With optPBE-vdW, we obtain for CsVBr6 (space group F-43m) a unit cell volume of 1187 Å³, a number of formula units Z of 4 and a volume per atom of 37.11 Å³.
Calculations on BaRu2O6 (space group P-31m) with GGA-PBE yield a volume of the conventional unit cell (Z = 1) of 136.9 Å³.
Calculations on Ba2(BO3)Br (space group P-3m1) with r²SCAN+rVV10 yield a unit cell volume of 288.0 Å³ and a number of atoms in the cell of 14.
Calculations on aluminum orthotantalate (space group F-43m) with HSE yield a cell volume V (24 atoms) of 564.2 Å³.
Calculations on MgTi4O8 (space group R-3m) with LDA yield a volume of the conventional unit cell (hexagonal axes) of 420.5 Å³ and a number of formula units Z of 3.
Calculations on Ga2In2Te5Se (space group Cm) with PET-OMat-S+D3(BJ) (machine-learned potential) yield a unit cell volume of 610.3 Å³ and a number of formula units Z of 2.
Calculations on Ba2PbSnO6 (space group Fm-3m) with GGA-PBEsol yield a cell volume V (Z = 4) of 614.3 Å³.
Calculations on InCuS2 (space group R-3m) with MACE-MPA-0+D3(BJ) (machine-learned potential) yield a unit-cell volume (hexagonal axes) of 269.0 Å³ and a number of formula units Z of 3.
Calculations on MnAl3Si2As3Se (space group R3m) with HSE yield a cell volume (hexagonal axes) of 686.7 Å³, a number of atoms in the cell of 30 and a volume per atom of 22.89 Å³.
Calculations on orthorhombic lithium magnesium nitride with r²SCANh yield a unit cell volume of 122.8 Å³ and a number of atoms in the cell of 12.
With EAM (force field), we obtain for TiCoCu2 (space group P4/mmm) a volume of the unit cell (Z = 1) of 51.77 Å³.
With MACE-MPA-0 (machine-learned potential), we obtain for Mn4HgGaC2 (space group P-6m2) a unit cell volume (Z = 1) of 95.16 Å³.
Calculations on FeCo2Ni4 (space group R3m) with EAM (force field) yield a unit cell volume (hexagonal axes, Z = 3) of 232.3 Å³.
With BLYP, we obtain for ZrAgAl (space group P-6m2) a conventional cell volume (Z = 1) of 59.45 Å³.
Calculations on Al4Se3S (space group P3m1) with optB88-vdW yield a cell volume V of 200.4 Å³ and a number of formula units Z of 1.
Calculations on ordered Hg0.5Zn0.5Se0.5Te0.5 (space group P3m1) with PET-OMat-S (machine-learned potential) yield a unit cell volume of 361.3 Å³ and a number of atoms in the cell of 12.